r2SCAN meta-GGA run on Y5AsS4 [Immm] finished: daylight transmittance of a 10 nm film = 84 %, hyperbolic window width = 0.00 eV, avg. Im ε_inter for λ from 800 to 2500 nm = 4.5
r2SCAN+rVV10 run on ordered LaTe0.25S0.75 [P63/mmc] finished: daylight transmittance of a 10 nm film = 78 %, hyperbolic window width = 0.00 eV, avg. Im ε_inter for λ from 800 to 2500 nm = 28